PET-OMat-S (machine-learned potential) gives Mg2BiAsP2 (P1) a shear modulus (Hill average) of 17.00 GPa, a Young's modulus (Hill average) of 44.11 GPa, a highest zone-centre vibration of the computed cell of 412.3 cm⁻¹, a Poisson's ratio (Hill average) of 0.297, a longitudinal speed of sound in a polycrystal of 3.681 km/s and a transverse speed of sound in a polycrystal of 1.977 km/s. r2SCAN predicts that orthorhombic La₂CoIr (Amm2) has an electrons per atom (filled shells, La 5d) of 2.3, a band centre from the Fermi level (filled shells, La 5d) of -2.09 eV, an electrons per atom (filled shells, La 4f) of 0.2, a band centre from the Fermi level (filled shells, La 4f) of -1.66 eV, an electrons per atom (filled shells, Co 3d) of 7.7 and a band centre from the Fermi level (filled shells, Co 3d) of -2.01 eV. r2SCAN gives YScAu4Ga2 (R-3m) a formation energy of -0.66 eV per atom. r2SCAN+U predicts that triclinic NaPu₂Cl₈ (P1̄) has a calculated least direct gap of 0.12 eV and a calculated band gap with spin-orbit coupling of 0.07 eV. vdW-DF3-opt1 gives trigonal SrMgO₂ (P3₁21) a volume of 15.2 Å³ per atom. r2SCAN+SOC gives hexagonal HfFe₃B₂ (P6/mmm) a spin magnetisation of 0.79 T. r2SCAN gives orthorhombic lithium orthothiostannate (remark: without LO-TO splitting) a highest zone-center phonon of 469 cm⁻¹. PBEsol gives rhombohedral Ti₂Mo₃ (R3̄m) (cell parameters taken from V₂Mo₃) a density of states within about 0.2 eV of the Fermi level of 0.869 states/eV per atom. HSE06 gives a S vacancy defect in monoclinic TbHo₃S₆ (P2₁/m) (Wyckoff 2e, x = 0.11, y = 0.25, z = 0.96) (remark: further charges may be stable; 4f levels left out) a transition level above valence band (+2/+1) of 1.75 eV, a transition level below conduction band (+2/+1) of 0.15 eV, a transition level above valence band (+1/0) of 1.86 eV and a transition level below conduction band (+1/0) of 0.04 eV. r2SCAN gives triclinic TlSr₂OsO₆ (P1) an electron mass (at 25° from [11−1]) of 2.5 m_e, an electron mass (at 24° from [1−11]) of 3.8 m_e and an electron mass (at 18° from [011]) of 24 m_e. r2SCAN gives tetragonal InGa₇ (I4/mmm) a volume of 19.0 Å³ per atom. r2SCAN+U+rVV10 gives SrMnBr4 (Cccm) a hole mass (along c) of 0.55 m_e. r2SCAN predicts that monoclinic Ba₂Hf₃O₈ (C2/m) has a mean on site force constant (Ba) of 113 N/m, a mean on site force constant (Hf) of 373 N/m and a mean on site force constant (O) of 186 N/m. an optimally tuned hybrid (PBE-based) predicts that marcasite-type RuSb2 (Pnnm) has a tuned share of exact exchange at short range of 16.2 % and a spread of the Wannier function that it's tuned on of 5.95 Å². r2SCAN gives CaMgAu4Zn2 (R-3m) a wavelength (dip in reflectance) of 410 nm and a reflectance (dip in reflectance) of 61 %. HSE06 gives orthorhombic lithium zirconium oxide (Cmmm) a lowest optical phonon at the zone centre (negative if imaginary) of 224.5 cm⁻¹. r2SCAN gives monoclinic CdPb₄Se₃Te₂ (Cm) a calculated band gap of 0.78 eV. HSE06+SOC predicts that Bi2Cu2O2TeSe (P4mm) has a undoped Seebeck coefficient (600 K) of -15 μV/K and a undoped Seebeck coefficient (900 K) of -19 μV/K. r2SCAN+rVV10 gives rhombohedral Sb₂SiTe₄ (R3̄m) an energy above hull of 110 meV/atom, a cohesive energy of 2.94 eV/atom, a density of 6.12 g/cm³ and a formation energy with spin-orbit coupling of -0.011 eV/atom. HISS predicts that orthorhombic Au₂Pt (Immm) has a lowest optical phonon at the zone centre (negative if imaginary) of 84.34 cm⁻¹. r2SCAN predicts that monoclinic K₃ScIn₂O₆ (C2/m) has a distance to the next valence band of 0.01 eV. r2SCAN gives tetragonal HoPaN₂Se (I4mm) (remark: 4f levels left out) an energy above hull of 0.0 meV/atom and a density of 9.18 g/cm³. r2SCAN gives monoclinic NiIr₂Zn (C2/m) a nearest neighbours (Ni–Ir) of 2.59 Å and a nearest neighbours (Ir–Zn) of 2.62 Å. rVV10+SOC gives orthorhombic Ga₃AlP₂Sb₂ (Cmm2) (+4.5% strain applied along the [001] axis) an energy relative to the unstrained cell of 11.11 meV/atom and a uniaxial stress, positive in tension of 3.191 GPa. PET-OMat-S (machine-learned potential) gives Hf8NiAu3 (P4/mmm) a formation energy of -0.42 eV per atom. PBEsol gives tetragonal MnAuPd (I4mm) (remark: not the ground state) a lowest optical phonon at the zone centre (negative if imaginary) of 134.2 cm⁻¹. r2SCAN predicts that monoclinic La₂Ni₆AlSi (C2/m) has a calculated band gap of 0.00 eV. r2SCAN predicts that Nb5Mo4Co (P4/mmm) has a resistivity times mean free path along worst axis of 16.0 ×10⁻¹⁶ Ω m² and a spin polarisation of current of -11 %. r2SCAN+rVV10 gives Dy4BIBr4 (C2/m) an electrons per atom (filled shells, Dy 5d) of 2.0, a band centre from the Fermi level (filled shells, Dy 5d) of -3.04 eV, an electrons per atom (filled shells, B 2p) of 2.6, a band centre from the Fermi level (filled shells, B 2p) of -1.60 eV, an electrons per atom (filled shells, I 5p) of 5.3 and a band centre from the Fermi level (filled shells, I 5p) of -4.52 eV. r2SCAN predicts that monoclinic InSn₄Bi (C2/m) has a nearest neighbours (Sn–Bi) of 3.10 Å, a nearest neighbours (Sn–Sn) of 3.10 Å and a nearest neighbours (In–In) of 3.14 Å. r2SCAN shifted to the HSE06 gap predicts that tetragonal Bi₂Cu₂HfO₄Se₂ (I4/mmm) has a calculated onset above band gap of 0.39 eV, an onset of direct absorption at 10 per μm of 2.26 eV, a direct absorption at 589 nm of 7.3 per μm and an efficiency of an ideal solar cell 0.5 μm thick by direct absorption of 20.4 %. r2SCAN+U gives monoclinic Sr₂MnTaO₆ (C2/m) a density of 6.73 g/cm³.